MnRu₃Si₄ [Im3̄m]; DFT (r2SCAN); shear modulus 108 GPa; modulus of elasticity 286 GPa
K₂Mg(H₂P₂O₇)₂·2H₂O [P1̄]; DFT (r2SCAN); root-mean-square displacement of K along one axis at 298 K 0.170 Å; root-mean-square displacement of Mg along one axis at 298 K 0.111 Å; root-mean-square displacement of H along one axis at 298 K 0.173 Å; root-mean-square displacement of P along one axis at 298 K 0.109 Å; root-mean-square displacement of O along one axis at 298 K 0.138 Å
zinc-blende gallium antimonide, Si_Sb-Va_Sb; DFT (r2SCAN) (remark: Si_Sb–v_Sb(-2) can rearrange into a lower defect; the host may rearrange around Si_Sb–v_Sb(-2); Si_Sb–v_Sb can rearrange into a lower defect); metastable E(-/2-) - E_VBM 0.31 eV
PZT 50/50 [P4mm]; DFT (r2SCAN); principal EFG component Vzz at the Ti site 1.99 ×10²¹ V/m²; η of the EFG at Ti 0.00; Ti quadrupolar coupling magnitude 11.9 MHz; Ti NQR frequency ν_NQR (highest line) 2.55 MHz
Fm-3m Al(111) on I-42d SiO2(101), fit 2; r²SCAN+rVV10; shortest nearest-neighbor distance across the interface 1.83 Å
Rh₂PtNiAl₄ [R3̄m]; DFT (r2SCAN); lowest zone-center optical phonon frequency (negative if imaginary) 103.8 cm-1
PbMg₃SSe₃ [Pmm2]; hybrid DFT (HSE06); calculated band gap 1.69 eV
MgPd₆In₅ [Cmmm]; DFT (r2SCAN) (remark: metallic, and in good metals electrons carry most of the heat); ratio of bulk modulus to shear modulus 3.46; P-wave velocity VP 4.24 km s⁻¹; speed of sound (transverse waves) 1.93 km s⁻¹; mean acoustic wave velocity 2.18 km s⁻¹; θD 252 K; minimum lattice thermal conductivity 0.68 W/m·K